First-principles data

Q: What does r²SCAN+rVV10 give for Mn$_{5}$Mo$_{2}$ (space group #139) (remark: doubtful; another spin order may be lower)?
A: The net magnetic moment is 14.87 μB/formula unit.